Computed values

formula	space group	theory	result
orthorhombic LaAuIn₃	Fmm2	PET-OMAD-S (machine-learned potential)	unit cell volume (20 atoms) 499.7 Å³
tetragonal Zr₄TaN₄	I4/m	GGA-PBEsol	unit-cell volume 228.6 Å³; number of atoms in the cell 18; volume per atom 12.70 Å³
orthorhombic Mn₂Fe₅GaN₈	Cmm2	r²SCAN	unit cell volume (Z = 2) 352.6 Å³
trigonal Cd₄As₂S	P3m1	LDA	volume of the unit cell (7 atoms) 192.9 Å³
RbNaRuO4	Pnna	r²SCAN	unit cell volume 423.1 Å³; number of formula units Z 4
orthorhombic CaLaAl₃O₇	Cmm2	r²SCAN	volume of the unit cell 626.9 Å³; number of atoms in the cell 48; volume per atom 13.06 Å³
orthorhombic V₂Co₃Ru	Cmmm	r²SCAN	unit cell volume (12 atoms) 142.6 Å³
tetragonal KNi₂S₂	I4/mmm	LDA	cell volume 163.0 Å³; number of formula units Z 2
monoclinic CdSbO₂F	P2₁/m	rVV10	unit cell volume 160.3 Å³; number of formula units Z 2; volume per atom 16.03 Å³
monoclinic Cr₃Te₄	-	r²SCAN	volume of the unit cell (Z = 2) 350.8 Å³
tetragonal yttrium dibromide (YBr₂)	I4/mmm	r2SCAN+rVV10	volume of the conventional unit cell (Z = 2) 159.7 Å³
orthorhombic Ti₂W₁₀AlCu₃	Fmm2	r²SCAN	volume of the unit cell (64 atoms) 960.1 Å³
Cd2ZnS3	P3m1	CHGNet 0.3.0+D3(BJ) (machine-learned potential)	unit cell volume 138.9 Å³; number of formula units Z 1
orthorhombic Ta₃VOs₂Ge₃	Amm2	r²SCAN	unit cell volume (Z = 2) 275.9 Å³; volume per atom 15.33 Å³
monoclinic RbCd₃PdO₅	P2/m	r²SCAN	volume of the conventional unit cell (Z = 2) 274.0 Å³
ZrS	I41md	CHGNet 0.3.0 (machine-learned potential)	unit cell volume 146.0 Å³; number of atoms in the cell 8
MoCoB2	Pnma	r²SCAN	unit-cell volume (16 atoms) 144.6 Å³; volume per atom 9.040 Å³
tetragonal CdSn₄Te₅	I4/mmm	r²SCAN	unit cell volume (Z = 2) 628.5 Å³
Zn2HgSTe2	Imm2	HISS	unit-cell volume (Z = 2) 327.0 Å³
monoclinic LiCdAlTe₃	Cm	GAM	unit cell volume (12 atoms) 409.8 Å³
LaMo3(BO3)4	R32	r2SCAN+U	volume of the conventional unit cell (hexagonal axes) 678.6 Å³; number of atoms in the cell 60
hexagonal PbZrW₂S₆	P6₃/m	r²SCAN	volume of the unit cell 436.6 Å³; number of formula units Z 2
cubic perovskite yttrium orthoaluminate	Pm3̄m	MS2	unit cell volume 50.12 Å³; number of atoms in the cell 5
orthorhombic NdCd₄	Imma	r²SCAN	unit cell volume (Z = 4) 486.2 Å³